First-principles data

Calculations on Ca6CoN5 (space group P63/mcm) (at 300 K) with r²SCAN yield a cutoff frequency for 50% of the phonon heat transport in 100 nm grains of 98 cm^-1 and a cutoff frequency for 90% of the phonon heat transport in 100 nm grains of 226 cm^-1.